Tl2Np2PuS6 in C2/m | r2SCAN+rVV10 | volume: 28.8 Å³ per atom